First-principles data

With HSE, we obtain for beryllium selenide (BeSe) [P63/mmc] a cell volume V of 58.40 Å³, a number of formula units Z of 2 and a volume per atom of 14.60 Å³.
Calculations on ScGe2SbTe5 [P3m1] with LDA yield a cell volume V of 248.0 Å³ and a number of atoms in the cell of 9.
With GGA-PBEsol, we obtain for YAlN2 [Pna21] a cell volume V of 217.3 Å³, a number of formula units Z of 4 and a volume per atom of 13.58 Å³.
Calculations on zinc-blende HgSe [F-43m] with PET-OMat-S (machine-learned potential) yield a cell volume V (8 atoms) of 246.6 Å³ and a volume per atom of 30.82 Å³.
Calculations on barium strontium tin oxide (BaSr2SnO) [P4/mmm] with LAK yield a cell volume V of 151.2 Å³, a number of atoms in the cell of 5 and a volume per atom of 30.24 Å³.
With SCAN, we obtain for gold sulfide (AuS) [Fm-3m] a cell volume V of 140.2 Å³ and a number of formula units Z of 4.
With PET-OMat-S+D3(BJ) (machine-learned potential), we obtain for rhombohedral Se [R-3] (remark: doubtful: it relaxed to a cell whose proportions differ from the given one's by over 8%) a cell volume V (hexagonal axes) of 465.9 Å³ and a number of atoms in the cell of 18.
Calculations on magnesium cadmium telluride (MgCdTe2) [I-42d] with GGA-PBE yield a cell volume V of 565.1 Å³, a number of formula units Z of 4 and a volume per atom of 35.32 Å³.